First-principles data

| Compound | Space group | Case | Theory | Band gap of the bands used, in HSE06 with spin-orbit coupling [eV] |
|---|---|---|---|---|
| half-Heusler yttrium platinum antimonide | - | temperature: 900, bands: hse06, carriers: holes, doping: 19 | r2SCAN's bands fitted to HSE06's (with spin-orbit coupling) | 0.58 |
| distrontium germanide (Sr2Ge) | Fm-3m, cubic | temperature: 600, bands: hse06, carriers: electrons, doping: 19 | r2SCAN's bands fitted to HSE06's (with spin-orbit coupling) | 0.75 |
| InGaTe2 | Cm, monoclinic | - | r2SCAN's bands fitted to HSE06's (with spin-orbit coupling) | 1.27 |